DFT results

Ca$_2$TiCrO$_6$ in P4/mmm, tetragonal by PET-OMat-S (machine-learned potential) => unit cell volume 114.2 Å³, number of atoms in the cell 10
Te in I4/mcm by DFT (PBE) => unit cell volume (32 atoms) 1251 Å³
Sr$_2$MgTe$_3$ in P-3m1, trigonal by DFT-LDA => unit cell volume (6 atoms) 187.8 Å³
SnO$_2$ in P4$_2$/nmc, tetragonal by PET-MAD-S 1.6+D3(BJ) (machine-learned potential) => unit cell volume 67.91 Å³, number of formula units Z 2
HfTaN in P4/nmm, tetragonal by r2SCAN meta-GGA => unit cell volume 84.42 Å³, number of atoms in the cell 6, volume per atom 14.07 Å³
In$_3$NPAs in Imm2, orthorhombic by PET-MAD-S 1.6+D3(BJ) (machine-learned potential) => unit cell volume (12 atoms) 268.1 Å³, volume per atom 22.34 Å³
Cd5HgS4Se2 in P-3m1 by HSE06 hybrid DFT => unit cell volume (Z = 1) 255.4 Å³, volume per atom 21.28 Å³
In4WO5 in P21 by r2SCAN meta-GGA => unit cell volume 336.0 Å³, number of formula units Z 2